## HfMnSi (No. 129)
DFT-r2SCAN results
magnetic moment: 0.00 μB per formula unit

## NiPbF6 (No. 148)
DFT-r2SCAN results
remark: other calculations of this phase find no net moment
M_tot: 2.0 μB per formula unit

## Fe2NiB2 (No. 127)
DFT (LDA) results
net moment per formula unit: 2.01 μB

## gadolinium chromate(V) zircon
PBEsol+SOC results
magnetic moment per formula unit: 7.95 μB